First-principles data

compound & symmetry & functional & conventional cell volume [Å³] & number of formula units Z \\
\hline
Cs2OsO2Br4 & C2/m & r2SCANh & 594.4 & 2 \\